{"compound": "CsY3O5", "space_group": "Pnma, no. 62", "method": "r2SCAN+rVV10", "unit cell volume (36 atoms) [Å³]": 625.7}